DFT results

Within DFT-r2SCAN, CeTcPH in P4/nmm is found to have an interband ε2 averaged over 800–2500 nm of 27.

Ca5VO6 in C2/m (-1% uniaxial strain along [010]) was studied in DFT-HSE06 (remark: not the ground state), where its softest optical mode frequency at q = 0 (negative if unstable) equals 184.8 cm^-1.

Within r²SCAN+rVV10 with HSE06 band edges, a NbIr3(111)/tantalum pentoxide (100) Schottky contact (remark: this method failed a lab check: a barrier's change between two metals on one substrate) is found to have a Schottky barrier to the conduction band of 1.41 eV and a Schottky barrier to the valence band of 3.27 eV.

Within r²SCAN+rVV10, GaVI3 in R3c is found to have a maximum local magnetic moment of 2.67 μB, a volume magnetization μ0M of 0.21 T and an E(lowest non-FM order) − E(FM) of 2 meV per magnetic atom.

Tl3Sc3PaS8 in R-3m (at 600 K) was studied in r²SCAN+rVV10, where its intragrain lattice thermal conductivity along a for a grain size of 100 nm equals 0.82 W/(m K), its κL along b in a single 100 nm grain equals 0.82 W/(m K) and its lattice thermal conductivity κL of an individual 100 nm crystallite along the c axis equals 0.33 W/(m K).

Y2ZnIn3 in Fmmm, #69 was studied in DFT-r2SCAN, where its electric field gradient Vzz at Zn equals 4.00 ×10²¹ V/m², its EFG asymmetry parameter η at the Zn site equals 0.00, its magnitude of the Zn quadrupole coupling constant equals 11.8 MHz and its highest Zn NQR frequency equals 3.54 MHz.

Within r²SCAN+rVV10, Ba12Pd5Pt in C2/m is found to have a shear modulus of elasticity of 6.0 GPa, a modulus of elasticity of 15.9 GPa, a Poisson's ratio (μ) of 0.32, a theoretical density of 4.89 g cm⁻³, a bulk modulus of 13.6 GPa and a universal anisotropy factor AU of 2.2.

Within HSE12, a slab model of the (001) surface of InI2 (≈11 Å thick, I → Cl substitution at the outermost I sites) is found to have an ionization potential of 6.76 eV.

AgInSe2 in R-3m, #166 was studied in DFT-r2SCAN, where its silver 4d density of states at the Fermi energy per eV per silver atom equals 0.098, its indium 5s density of states at the Fermi energy per eV per indium atom equals 0.032, its indium 5p density of states at the Fermi energy per eV per indium atom equals 0.005 and its selenium 4p density of states at the Fermi energy per eV per selenium atom equals 0.20.

CuCd2GaSe4 in I-42m, #121 was studied in r²SCAN+rVV10, where its theoretical density equals 5.64 g cm⁻³, its energy relative to competing phases equals 21 meV/atom and its atomisation energy per atom equals 3.20 eV per atom.

ZrTiNbN3 in P3m1, #156 was studied in DFT-r2SCAN, where its softest optical mode frequency at q = 0 (negative if unstable) equals 145.5 cm^-1.

In4I4Br in C2/m was studied in r²SCAN+rVV10, where its bare Drude plasma energy equals 1.79 eV, its lowest bare plasma energy over all polarisations equals 1.29 eV, its position of the lowest plasmon resonance equals 0.97 eV, its above-plasmon transparency window width equals 1.00 eV, its solar absorptance of an opaque sample equals 74 % and its light transmittance τv of a 10 nm layer equals 64 %.

Within r²SCAN + spin-orbit coupling, holes in W3MoTe6Se2 in P3m1, #156 (remark: The undoped crystal's own electrons and holes change the coefficient by 10 μV/K or more up to 10¹⁹ per cm³ at 300 K, up to 10¹⁹ at 600 K and up to 10²⁰ at 900 K, and the second set's often at heavier doping and lower temperature too. Those values, of which some even have their sign reversed, hang on the gap, and on giving electrons and holes the same relaxation time. r2SCAN usually makes a gap too narrow. HSE06 gives these bands a gap of 0.30 eV) is found to have a thermopower S with 1e+18 carriers/cm³ at 300 K of 106 uV/K, a thermopower S with 1e+19 carriers/cm³ at 300 K of 247 uV/K, a thermopower S with 1e+20 carriers/cm³ at 300 K of 77 uV/K and a thermopower S with 1e+21 carriers/cm³ at 300 K of 28 uV/K.

Li2YBiTe4 in P2/m was studied in PET-OMat-S (machine-learned potential) (remark: without LO-TO splitting), where its top zone-centre optical mode equals 201 cm^-1.

Within DFT-r2SCAN, a (011)-oriented surface of chalcocyanite (CuSO4) (outermost layer a half layer of CuO2, subsurface O) is found to have an E_surf of 0.37 J/m².

Within DFT-r2SCAN, ScGeF7 in P21/m, #11 is found to have an energy spacing of the two uppermost valence bands of 0.05 eV.

Co6Pt12Cu in R-3, #148 was studied in DFT-r2SCAN, where its Co–Pt nearest-neighbor distance equals 2.62 Å and its Pt–Cu nearest-neighbor distance equals 2.74 Å.

A (0001)-oriented surface of IrCo2Al4 in R-3m, #166 (thickness t = 12.9 Å) was studied in vdW-DF, where its work function Φ equals 4.39 eV.

Ni3Co3Te8 in R-3m was studied in DFT-r2SCAN, where its nickel 3d density of states at the Fermi energy per eV per nickel atom equals 0.45, its cobalt 3d density of states at the Fermi energy per eV per cobalt atom equals 0.45, its tellurium 5s density of states at the Fermi energy per eV per tellurium atom equals 0.009 and its tellurium 5p density of states at the Fermi energy per eV per tellurium atom equals 0.35.

PdZnIn in Cmcm was studied in DFT-r2SCAN, where its product of resistivity and electron mean free path along the least favourable axis equals 17.5 ×10⁻¹⁶ Ω m².

In experiments on CaF2 (fluorite, Fm-3m), the electronic permittivity is 2.06 (above 10^12 Hz) and the refractive index is 1.43 (at 1000 nm). cotunnite-type CaF2 was studied in DFT-PBEsol, where its mean clamped-ion dielectric constant equals 2.480 and its directionally averaged long-wavelength refractive index equals 1.575.

Sn2Si5C in I-4, #82 was studied in DFT-PBEsol, where its elastic stiffness c44 equals 72.31 GPa, its highest Γ-point phonon frequency of the simulation cell equals 696.1 cm^-1, its VRH Poisson's ratio equals 0.247, its aggregate compressional wave velocity VP equals 6.407 km s⁻¹, its polycrystalline shear wave velocity equals 3.715 km s⁻¹ and its Debye temperature derived from elastic moduli equals 454.6 K.

Within DFT-r2SCAN, Ag3AlF8 in P1, #1 is found to have a cell volume per atom of 15.8 Å3/atom.

MgPd6Sn in P4/mmm was studied in DFT-r2SCAN, where its mean Bader basin volume V_Bader of Mg equals 5.5 Å^3, its mean Bader basin volume V_Bader of Pd equals 17.4 Å^3 and its mean Bader basin volume V_Bader of Sn equals 15.2 Å^3.